Tl$_6$SCl$_4$ in #128 by r²SCAN+rVV10 → effective mass of holes in the a–b plane 1.2 m_e, hole effective mass along [001] 0.12 m_e